{"compound": "CaFeOSe", "space_group": "Pnma, #62", "system": "(001)-oriented surface, Ca-terminated, with Se beneath", "method": "r2SCAN", "calculated gap at face [eV]": 1.05}
{"compound": "Nb₃IrRu₂", "space_group": "P4/mmm, #123", "method": "HSE06", "elastic constant C33 [GPa]": 428.6, "elastic constant C44 [GPa]": 73.49, "Poisson's ratio (Hill average)": 0.349, "longitudinal speed of sound in a polycrystal [km/s]": 5.660, "transverse speed of sound in a polycrystal [km/s]": 2.725, "elastic Debye temperature [K]": 364.3}
{"compound": "Na₃CoO₂", "space_group": "P4₂/mnm, #136", "method": "r2SCAN", "elastic constant (C11) [GPa]": 67.1, "elastic constant (C12) [GPa]": 47.2, "elastic constant (C13) [GPa]": 21.0, "elastic constant (C33) [GPa]": 80.5, "elastic constant (C44) [GPa]": 6.9, "elastic constant (C66) [GPa]": 31.8}
{"compound": "Sc6Mn2Bi", "space_group": "Immm", "method": "r2SCAN", "magnetic moment [μB per atom]": 0.00}
{"compound": "MgCdZn₂O₄", "space_group": "I4̄m2, #119", "method": "PBEsol", "lowest optical phonon at the zone centre (negative if imaginary) [cm⁻¹]": 114.5, "mean electronic relative permittivity": 5.153, "long-wavelength refractive index (mean over directions)": 2.270, "birefringence (extraordinary less ordinary index)": -0.038}
{"compound": "Y₃Pd₂In₂", "space_group": "Cmmm, #65", "method": "r2SCAN", "states at the Fermi level [per eV per atom]": 0.49}
{"compound": "FrTcO₄", "space_group": "I4₁/amd, #141", "method": "r2SCAN", "field gradient Vzz (O) [×10²¹ V/m²]": 3.12, "field gradient's asymmetry (O)": 0.01, "quadrupole coupling size (O) [MHz]": 1.93, "highest NQR line (O) [MHz]": 0.579}
{"compound": "pyrochlore AgSbO₃", "method": "r2SCAN", "lattice constant a [Å]": 10.285, "experiment": "a = 10.32 Å (pyrochlore type, X-ray powder diffraction)"}
{"compound": "Ni₅Pt₆Ge", "space_group": "Immm, #71", "method": "r2SCAN", "plasma frequency [eV]": 4.76, "rms Fermi velocity [×10⁵ m/s]": 3.55, "resistivity times mean free path [×10⁻¹⁶ Ω m²]": 10.8, "lowest plasma frequency [eV]": 4.41, "highest plasma frequency [eV]": 5.18, "resistivity times mean free path along best axis [×10⁻¹⁶ Ω m²]": 10.2}
{"compound": "ScTi₃Sn₇SbO₁₆", "space_group": "P2/m, #10", "method": "r2SCAN", "bulk modulus [GPa]": 68}
{"compound": "Ga₂O₃(0001) [R3̄c]/CdS(111)A [F4̄3m] stack", "method": "r2SCAN+rVV10", "shortest distance across [Å]": 2.25}
{"compound": "Mg₃Cd₅Se₁₆", "space_group": "P1, #1", "method": "HSE06", "calculated band gap [eV]": 1.86}